Simulation summary

calcium titanium oxide Ca$_2$Ti$_5$O$_9$ (space group P$\bar{1}$), (1 0 $\bar{1}$) facet, on: cation, u: Ti 3; r2SCAN+U with 3 eV on Ti; CO adsorption energy at a metal or metalloid cation site -1.13 eV; H$_2$O adsorption energy at a metal or metalloid cation site -0.74 eV; adsorption energy difference (CO minus H$_2$O) at a metal or metalloid cation site -0.39 eV
(1 0 0)-oriented platinum(II) sulfate surface (space group C2/c), on: cation; r2SCAN; CO adsorption energy at a metal or metalloid cation site -1.66 eV; H$_2$O adsorption energy at a metal or metalloid cation site -0.98 eV; adsorption energy difference (CO minus H$_2$O) at a metal or metalloid cation site -0.68 eV